Calculated properties

Compound & Symmetry & System & Theory & Remark & Result \\
\hline
PtGaSi & P4/nmm & - & PBEsol & - & average volume per atom 17 Å³/atom \\
pyroxene CaZnGe$_2$O$_6$ & - & Zn-site vacancy & r2SCAN with HSE06 band edges & - & ZPL position for electron capture by a center of charge -1 2.83 eV; relaxation energy for electron capture in charge state -1 1.10 eV; mean phonon energy E$_{ph}$ for capture of an electron by the -1 charge state 63 meV; lower bound on the Huang–Rhys factor S for electron capture in charge state -1 17.6; configuration-coordinate crossing-point barrier for electron capture by the -1 charge state 0.67 eV; emission peak energy for radiative electron capture in charge state -1 1.72 eV \\
AgVI$_3$ & Pnma & - & r²SCAN & the magnetic order is undecided & net spin moment 0.6 μB per atom \\
MgRhPdGa & F$\bar{4}$3m & neutral Pd-site vacancy, 32-atom cell, from the pure elements & LDA & doubtful: it includes the strain energy of another functional's geometry & ΔE$_f$ 1.6 eV \\
polar orthorhombic HfO$_2$ & Pca2$_1$ & Y substitutional on Hf next to an Al substitutional on Hf & HSE06 & - & (-2/0) thermodynamic transition level above the valence band edge 1.47 eV; (-2/0) thermodynamic transition level below the conduction band edge 4.61 eV \\
Ni$_3$PtSi$_8$ & Pm$\bar{3}$m & - & r²SCAN & - & theoretical density 5.982 g/cm3; avg. NN distance r$_{NN}$ 2.359 angstrom; lattice constant a 5.489 angstrom; mean bond length at the Ni site for 8-fold coordination 2.349 angstrom; mean bond length at the Pt site for 8-fold coordination 2.465 angstrom \\
Sc$_3$Cu$_4$Si$_4$ & Immm & (001) surface & r²SCAN & - & surface energy γ 1.8 J/m² \\
Sr$_2$Fe$_3$O$_3$S$_2$ & Pbam & - & r²SCAN & - & modulus of the sulfur nuclear quadrupole coupling e²Qq/h 4.65 MHz; S NQR frequency ν$_{NQR}$ (highest line) 2.33 MHz \\
La$_2$Pd$_2$GeP & P$\bar{6}$m2 & - & r²SCAN & - & La 5d PDOS at E$_F$ (states/eV/La atom) 0.41; La 4f PDOS at E$_F$ (states/eV/La atom) 0.061; Pd 4d PDOS at E$_F$ (states/eV/Pd atom) 0.30; Ge 4s PDOS at E$_F$ (states/eV/Ge atom) 0.012; Ge 4p PDOS at E$_F$ (states/eV/Ge atom) 0.92; P 3p PDOS at E$_F$ (states/eV/P atom) 0.24 \\
SrAgAl & P2$_1$/c & - & r²SCAN & - & ρλ along the worst axis 39.3 ×10⁻¹⁶ Ω m² \\
Ta$_2$InC & R3m & - & PET-OMat-S (machine-learned potential) & without LO-TO splitting & ω$_{max}$(Γ) 661 cm-1 \\
VCr4Mn5 & P4/mmm & - & r²SCAN & - & ρλ along the worst axis 16.3 ×10⁻¹⁶ Ω m²; transport spin polarization P$_t$ 72 % \\